Simulation summary

r²SCAN+U gives CsCoO₂ (No. 9) a density of 5.15 g/cm³ and an energy above competing phases of 30 meV/atom.